DFT results

Ca2Cu4MgSi3 [P-4m2] | r²SCAN | minimum copper–silicon bond distance d_min 2.32 Å | minimum magnesium–copper bond distance d_min 2.50 Å | minimum calcium–silicon bond distance d_min 3.10 Å
K2S6Sn2U [C2/m] | r²SCAN+rVV10 | minimum uranium–sulfur bond distance d_min 2.55 Å | minimum tin–sulfur bond distance d_min 2.78 Å | minimum potassium–sulfur bond distance d_min 3.18 Å
LaCrO4Br [C2/m] | r²SCAN | minimum chromium–oxygen bond distance d_min 1.62 Å | minimum lanthanum–oxygen bond distance d_min 2.47 Å | minimum lanthanum–bromine bond distance d_min 3.00 Å
C16H15NO8 [P-1] | r²SCAN+rVV10 | minimum hydrogen–oxygen bond distance d_min 0.98 Å | minimum hydrogen–nitrogen bond distance d_min 1.02 Å | minimum carbon–hydrogen bond distance d_min 1.08 Å | minimum carbon–oxygen bond distance d_min 1.22 Å | nearest-neighbour spacing d(C–C) 1.39 Å
KNa2OPS3 [Cm] | r²SCAN | minimum phosphorus–oxygen bond distance d_min 1.53 Å | minimum phosphorus–sulfur bond distance d_min 2.05 Å | minimum sodium–oxygen bond distance d_min 2.32 Å | minimum potassium–oxygen bond distance d_min 2.95 Å
CuGeHf [Pnma] | r²SCAN | minimum copper–germanium bond distance d_min 2.40 Å | minimum hafnium–germanium bond distance d_min 2.78 Å
CaCr2O4 [Fd-3m] | r²SCAN+U | minimum chromium–oxygen bond distance d_min 2.02 Å | minimum calcium–oxygen bond distance d_min 2.17 Å
MnPtAuZn [P4mm] | r²SCAN | minimum platinum–zinc bond distance d_min 2.66 Å | minimum manganese–platinum bond distance d_min 2.69 Å | minimum gold–zinc bond distance d_min 2.78 Å
N2SrZr [P4/nmm] | r²SCAN | minimum zirconium–nitrogen bond distance d_min 2.01 Å | minimum strontium–nitrogen bond distance d_min 2.52 Å
Sr2In7Ga [P-4m2] | r²SCAN | nearest-neighbour spacing d(In–In) 2.79 Å | minimum indium–gallium bond distance d_min 2.88 Å | minimum strontium–indium bond distance d_min 3.70 Å
NbO2 [P21/c] | r²SCAN | minimum niobium–oxygen bond distance d_min 2.02 Å
Zr3Ni2IrZn3 [P-62m] | r²SCAN | minimum nickel–zinc bond distance d_min 2.56 Å | minimum iridium–zinc bond distance d_min 2.59 Å | minimum zirconium–nickel bond distance d_min 2.73 Å
As2Pd4Sr [Cmmm] | r²SCAN | minimum palladium–arsenic bond distance d_min 2.46 Å | minimum strontium–palladium bond distance d_min 3.28 Å
NpO12Tl2W3 [R-3m] | r²SCAN+U | minimum tungsten–oxygen bond distance d_min 1.90 Å | minimum neptunium–oxygen bond distance d_min 2.24 Å | minimum thallium–oxygen bond distance d_min 2.77 Å
La2OSc2 [P4/mmm] | r²SCAN | minimum scandium–oxygen bond distance d_min 2.10 Å | minimum lanthanum–oxygen bond distance d_min 2.68 Å | minimum lanthanum–scandium bond distance d_min 3.41 Å
GeLa4NSi [Cmcm] | r²SCAN | minimum lanthanum–nitrogen bond distance d_min 2.46 Å | minimum lanthanum–silicon bond distance d_min 3.01 Å | minimum lanthanum–germanium bond distance d_min 3.13 Å
Na5CeO5 [C2/m] | r²SCAN | minimum cerium–oxygen bond distance d_min 2.18 Å | minimum sodium–oxygen bond distance d_min 2.26 Å
anti-K2NiF4-type Ba4Bi2O | r²SCAN+rVV10 | minimum barium–oxygen bond distance d_min 2.64 Å | minimum barium–bismuth bond distance d_min 3.55 Å
CsI6MnPu [P312] | r²SCAN+U+rVV10 | minimum manganese–iodine bond distance d_min 2.93 Å | minimum plutonium–iodine bond distance d_min 3.10 Å | minimum cesium–iodine bond distance d_min 3.77 Å
AlCu7Zn4 [P-1] | r²SCAN | minimum copper–zinc bond distance d_min 2.52 Å | minimum copper–aluminum bond distance d_min 2.55 Å
Bi3K3S8Ti [R-3m] | r²SCAN+rVV10 | minimum titanium–sulfur bond distance d_min 2.49 Å | minimum bismuth–sulfur bond distance d_min 2.80 Å | minimum potassium–sulfur bond distance d_min 3.11 Å
Ag3Br8Mn2 [C2/m] | r²SCAN+U+rVV10 | minimum manganese–bromine bond distance d_min 2.47 Å | minimum silver–bromine bond distance d_min 2.70 Å
Co2F8PbZn [P2/m] | r²SCAN+U | minimum cobalt–fluorine bond distance d_min 2.01 Å | minimum zinc–fluorine bond distance d_min 2.02 Å | minimum lead–fluorine bond distance d_min 2.37 Å
BiMgO(AsO4) [P-1] | r²SCAN | minimum arsenic–oxygen bond distance d_min 1.67 Å | minimum magnesium–oxygen bond distance d_min 2.03 Å | minimum bismuth–oxygen bond distance d_min 2.10 Å